DFT results

formula; symmetry; theory; result
orthorhombic LiSmEu₂O₄; Pnma; r2SCAN; "square root of the a-axis mean-square displacement of Eu at 298 K 0.077 Å; b-axis RMS displacement of Eu at 298 K 0.074 Å; Eu c-axis RMS displacement at 298 K 0.087 Å; square root of the a-axis mean-square displacement of O at 298 K 0.086 Å; b-axis RMS displacement of O at 298 K 0.082 Å; O c-axis RMS displacement at 298 K 0.090 Å"
orthorhombic Mn(N₂H₄)(SO₄); Pccn; r2SCAN; "square root of the a-axis mean-square displacement of Mn at 298 K 0.109 Å; b-axis RMS displacement of Mn at 298 K 0.099 Å; Mn c-axis RMS displacement at 298 K 0.111 Å; square root of the a-axis mean-square displacement of N at 298 K 0.120 Å; b-axis RMS displacement of N at 298 K 0.114 Å; N c-axis RMS displacement at 298 K 0.135 Å"
orthorhombic Rb₂CoSe₂; Ibam; r2SCAN+rVV10; "square root of the a-axis mean-square displacement of Se at 298 K 0.148 Å; b-axis RMS displacement of Se at 298 K 0.145 Å; Se c-axis RMS displacement at 298 K 0.127 Å"
Sr6Te5Se; C2/m; r2SCAN+rVV10; "square root of the a-axis mean-square displacement of Se at 298 K 0.107 Å; b-axis RMS displacement of Se at 298 K 0.106 Å; Se c-axis RMS displacement at 298 K 0.106 Å"
trigonal InGaWO₆; P3̄1c; r2SCAN; "In c-axis RMS displacement at 298 K 0.065 Å; rms displacement of In perpendicular to c at 298 K 0.070 Å; Ga c-axis RMS displacement at 298 K 0.088 Å; rms displacement of Ga perpendicular to c at 298 K 0.064 Å; W c-axis RMS displacement at 298 K 0.071 Å; rms displacement of W perpendicular to c at 298 K 0.058 Å"
monoclinic Mg₂NiTa₂O₈; C2/c; r2SCAN+U; "square root of the a-axis mean-square displacement of Mg at 298 K 0.086 Å; b-axis RMS displacement of Mg at 298 K 0.070 Å; Mg c-axis RMS displacement at 298 K 0.069 Å; square root of the a-axis mean-square displacement of Ni at 298 K 0.072 Å; b-axis RMS displacement of Ni at 298 K 0.070 Å; Ni c-axis RMS displacement at 298 K 0.066 Å"
rhombohedral MgFe₂PdO₆; R3; r2SCAN+U; "Mg c-axis RMS displacement at 298 K 0.073 Å; rms displacement of Mg perpendicular to c at 298 K 0.068 Å; Fe c-axis RMS displacement at 298 K 0.065 Å; rms displacement of Fe perpendicular to c at 298 K 0.062 Å; Pd c-axis RMS displacement at 298 K 0.051 Å; rms displacement of Pd perpendicular to c at 298 K 0.049 Å"
trigonal K₂MgRuH₆; P3̄m1; r2SCAN; "K c-axis RMS displacement at 298 K 0.173 Å; rms displacement of K perpendicular to c at 298 K 0.140 Å; Mg c-axis RMS displacement at 298 K 0.095 Å; rms displacement of Mg perpendicular to c at 298 K 0.131 Å; Ru c-axis RMS displacement at 298 K 0.091 Å; rms displacement of Ru perpendicular to c at 298 K 0.111 Å"
Li3CeSb2; P-3m1; r2SCAN; "Li c-axis RMS displacement at 298 K 0.154 Å; rms displacement of Li perpendicular to c at 298 K 0.143 Å; Ce c-axis RMS displacement at 298 K 0.087 Å; rms displacement of Ce perpendicular to c at 298 K 0.089 Å; Sb c-axis RMS displacement at 298 K 0.095 Å; rms displacement of Sb perpendicular to c at 298 K 0.092 Å"
orthorhombic CaPdIn₂; Cmcm; r2SCAN; "square root of the a-axis mean-square displacement of Ca at 298 K 0.111 Å; b-axis RMS displacement of Ca at 298 K 0.100 Å; Ca c-axis RMS displacement at 298 K 0.120 Å; square root of the a-axis mean-square displacement of Pd at 298 K 0.093 Å; b-axis RMS displacement of Pd at 298 K 0.099 Å; Pd c-axis RMS displacement at 298 K 0.098 Å"
orthorhombic CuHgSeCl; Pbam; r2SCAN; "square root of the a-axis mean-square displacement of Cu at 298 K 0.188 Å; b-axis RMS displacement of Cu at 298 K 0.152 Å; Cu c-axis RMS displacement at 298 K 0.150 Å; square root of the a-axis mean-square displacement of Hg at 298 K 0.149 Å; b-axis RMS displacement of Hg at 298 K 0.174 Å; Hg c-axis RMS displacement at 298 K 0.164 Å"
monoclinic Sn₂WO₅; P2₁/c; r2SCAN+rVV10; "square root of the a-axis mean-square displacement of O at 298 K 0.117 Å; b-axis RMS displacement of O at 298 K 0.120 Å; O c-axis RMS displacement at 298 K 0.107 Å"